Within r2SCAN+rVV10, C$_{24}$H$_{20}$BCs in I$\bar{4}$2m is found to have an absolute value of the nuclear quadrupole coupling constant of boron of 0.048 MHz and a highest nuclear quadrupole resonance frequency of boron of 0.024 MHz. Within r2SCAN+rVV10, Y5Se5S2 in C2/m is found to have an yttrium 4d occupation number per atom of 1.8, a selenium 4p occupation number per atom of 4.7, a centroid of the occupied Se 4p PDOS (E$_{F}$ = 0) of -4.33 eV, a sulfur 3p occupation number per atom of 4.8 and a centroid of the occupied S 3p PDOS (E$_{F}$ = 0) of -4.41 eV. Pt$_{3}$Au$_{2}$Ga$_{2}$ in R$\bar{3}$m was studied in HSE, where its mean atomic volume equals 17 Å³ per atom. C12H8CuN8NiO4 in C2/c was studied in r2SCAN+rVV10, where its absolute value of the nuclear quadrupole coupling constant of nickel equals 2.33 MHz and its highest nuclear quadrupole resonance frequency of nickel equals 1.16 MHz. Within r2SCAN with HSE06 band edges, nitrogen on the oxygen site in Sr$_{2}$CaWO$_{6}$ in P2$_{1}$/c (4e site (0.27, 0.73, 0.45)) (remark: further charges may be stable) is found to have an emission linewidth at 300 K for electron capture by the 0 charge state of 0.75 eV. PtNi2Ga in I-4m2 was studied in MACE-MPA-0 (machine-learned potential), where its lowest Γ-point phonon frequency excluding acoustic modes (imaginary reported as negative) equals 113.3 cm-1. Within r²SCAN, Mn2Sn in P63/mmc is found to have a main component V$_{zz}$ of the EFG tensor at Sn of -3.06 ×10²¹ V/m² and a Sn quadrupolar asymmetry parameter η$_{Q}$ of 0.30. Fe2Co5 in C2/m was studied in r²SCAN, where its degree of elongation of the equilibrium particle shape equals 1.01, its flatness of the Wulff construction equals 1.025, its surface energy weighted by Wulff facet area fractions equals 2.63 J/m2, its ΔE$_{f}$ (5 nm particle) equals 0.119 eV/atom and its sphericity Ψ of the equilibrium particle shape equals 0.94. Ti$_{3}$Ir$_{2}$NiAl$_{3}$ in P$\bar{6}$2m (+1.5% equibiaxial strain in (0001)) was studied in GGA-PBEsol, where its lowest Γ-point phonon frequency excluding acoustic modes (imaginary reported as negative) equals 91.82 cm-1. monolayer MoSSe (Se side down) on Rh(111) was studied in r2SCAN+rVV10 with HSE06 band edges (remark: this method failed a lab check: a barrier's change between two contacts, against spectra), where its electron injection barrier equals 1.04 eV and its hole injection barrier equals 0.909 eV. Within r²SCAN, Li$_{2}$CaSiO$_{4}$ in I$\bar{4}$2m (remark: signs depend on the cell's orientation) is found to have an ionic part of the EO coefficient r$_{63}$ of 0.46 pm/V and an ionic part of the EO coefficient r$_{41}$ of 0.07 pm/V. Ca$_{6}$Ag$_{5}$ in Immm was studied in r²SCAN, where its interband part of Im ε(ω) at a photon energy of 0.5 eV equals 89, its interband part of Im ε(ω) at a photon energy of 0.75 eV equals 42, its interband part of Im ε(ω) at a photon energy of 1 eV equals 18, its interband part of Im ε(ω) at a photon energy of 1.25 eV equals 11, its interband part of Im ε(ω) at a photon energy of 1.5 eV equals 7.4 and its interband part of Im ε(ω) at a photon energy of 2 eV equals 6.1. Within r²SCAN, MgTiRhAl in F$\bar{4}$3m is found to have a stiffness coefficient c$_{11}$ of 187 GPa, a stiffness coefficient c$_{12}$ of 118 GPa and a stiffness coefficient c$_{44}$ of 106 GPa. SrPt4Ga6 in P-6m2 was studied in r²SCAN, where its interband part of Im ε(ω) at a photon energy of 0.5 eV equals 94, its interband part of Im ε(ω) at a photon energy of 0.75 eV equals 78, its interband part of Im ε(ω) at a photon energy of 1 eV equals 45, its interband part of Im ε(ω) at a photon energy of 1.25 eV equals 37, its interband part of Im ε(ω) at a photon energy of 1.5 eV equals 25 and its interband part of Im ε(ω) at a photon energy of 2 eV equals 15. MnFeSi in P$\bar{6}$2m was studied in r²SCAN, where its N_3d(E$_{F}$) of Mn in states/(eV·Mn atom) equals 0.30, its N_3d(E$_{F}$) of Fe in states/(eV·Fe atom) equals 0.98 and its N_3p(E$_{F}$) of Si in states/(eV·Si atom) equals 0.16. LaNi$_{2}$B in P6$_{2}$22 was studied in r²SCAN, where its real part of the dielectric function at 633 nm equals -1.3 and its imaginary dielectric function ε$_{2}$(633 nm) equals 27. Within r2SCAN shifted to the HSE06 gap, Li3Tb2ErSe6 in C2/m (remark: 4f levels left out) is found to have a computed absorption onset energy minus bandgap of 1.15 eV, a direct absorption edge (α = 10 μm⁻¹) of 3.55 eV, an α at 589 nm (direct transitions only) of 0.00 per μm and a η$_{max}$ of an ideal 0.5 μm thick solar cell (direct transitions only) of 0.9 %. CuZn(110) on Sr-ended SrHfO3(101) (orthorhombic perovskite structure) was studied in r2SCAN+rVV10 (remark: this method failed a lab check: a work of adhesion's change between two substrates), where its W$_{sep}$ equals 1.22 J/m2, its work of adhesion (capped at twice the metal surface energy) equals 1.22 J/m2 and its Young contact angle θ$_{Y}$ equals 104 °. SrPtGe$_{2}$ in R$\bar{3}$m was studied in r²SCAN, where its unscreened Drude plasma frequency ħω_p equals 4.61 eV, its minimum unscreened plasma energy over polarizations equals 3.47 eV, its lowest plasmon energy ħω_pl equals 14.06 eV, its plasmonic quality factor −ε$_{1}$/ε$_{2}$ at 633 nm equals 0.09, its solar absorptance at zero transmittance equals 50 % and its daylight transmittance of a 10 nm film equals 39 %. Hf2ZrN4 in Cmcm (at 600 K) was studied in r²SCAN, where its intragranular κ$_{lat}$ along the a axis (grain size 100 nm) equals 8.0 W/m·K, its κ$_{L}$ ∥ b (within one 100 nm grain) equals 3.4 W/m·K and its c-axis lattice thermal conductivity of a single 100 nm grain equals 3.2 W/m·K. Rb$_{2}$V$_{3}$Cl$_{8}$ in C2/m was studied in r2SCAN+U+rVV10, where its effective density of states for holes at T = 300 K equals 9.3e+20 cm^-3, its E(VB) − E(VB−1) in the spin channel of the valence-band maximum equals 0.06 eV and its E$_{VBM}$ − E$_{VBM}$(opposite spin) equals 0.20 eV. Within r²SCAN, AgSe in C2/c is found to have a plasma frequency of 4.54 eV, a v$_{F}$,rms of 7.24 ×10⁵ m/s, a ρλ of 18.1 ×10⁻¹⁶ Ω m², a plasma frequency along the direction where it is lowest of 2.49 eV, a highest plasma frequency ω$_{p}$ in any direction of 6.91 eV and a product of bulk resistivity and mean free path (ρ$_{0λ}$) along the optimal axis of 8.21 ×10⁻¹⁶ Ω m². K3Na3Sb2AsH3 in R3 was studied in r2SCAN+D3(BJ)-ATM, where its mean clamped-ion dielectric constant equals 4.926 and its isotropically averaged refractive index n(λ → ∞) equals 2.220. Ba$_{2}$PdCuZn$_{6}$ in Fm$\bar{3}$m was studied in r²SCAN, where its plasma frequency equals 3.48 eV, its v$_{F}$,rms equals 4.27 ×10⁵ m/s and its ρλ equals 19.3 ×10⁻¹⁶ Ω m². Lithium on the molybdenum site in 2H-MoTe$_{2}$ in P6$_{3}$/mmc (1 out of 8) was studied in GGA-PBEsol (remark: doubtful: it includes the strain energy of another functional's geometry), where its substitution energy E$_{sub}$ equals 1.7 eV. Within r²SCAN, SnSbF$_{5}$ in Cc is found to have a hole Fröhlich coupling constant of 7.74 and an averaged LO-phonon energy E$_{LO}$ of 44 meV. Within r²SCAN, La$_{3}$Au$_{4}$In$_{7}$ in C2/m is found to have a stiffness coefficient c$_{46}$ of -1.4 GPa. When Sr2UO5 (P21/c) is measured, the formation enthalpy is -2635.6 kJ/mol, or -3.4145 eV/atom (298 K). Within r²SCAN, Sr2UO5 in P21/c is found to have a ΔH$_{f}$ of -3.4 eV/atom. Ni$_{7}$Au$_{2}$ in P$\bar{3}$1m was studied in r²SCAN, where its mean atomic volume equals 12 Å³ per atom. Within r²SCAN, La$_{4}$MgCo in F$\bar{4}$3m is found to have a mean La Bader volume of 30.7 Å³, a mean Mg Bader volume of 28.9 Å³ and a mean Co Bader volume of 25.1 Å³. Within r2SCAN+D3(BJ)-ATM, MgSO in Imm2 is found to have a ΔH$_{f}$ of -1.4 eV/atom. orthorhombic KAgPO4 in Pna21 was studied in r²SCAN, where its max. atomic-sphere spin moment m$_{s}$ equals 0.26 μ_B, its mean spin-splitting energy over the uppermost 1 eV of the occupied bands equals 0.008 eV, its avg. spin splitting (CBM to CBM + 1 eV) equals 0.005 eV and its E(best non-AM order) − E(best AM order) equals 0.0 meV per magnetic atom.